compound & symmetry & theory & remark & formation energy [eV per atom] \\
\hline
Ba6Cu2AuBi3 & Immm & PBEsol & - & -0.61 \\
Mg$_{3}$TeO$_{6}$ & R$\bar{3}$, No. 148 & r²SCAN & - & -2.34 \\
CdAt$_{2}$ & I$\bar{4}$2d, No. 122 & PET-MAD-S 1.6 (machine-learned potential) & doubtful: it relaxed to a cell whose proportions differ from the given one's by over 8% & -0.72 \\
InTaO$_{4}$ & Pnc2, No. 30 & r²SCAN & - & -2.60 \\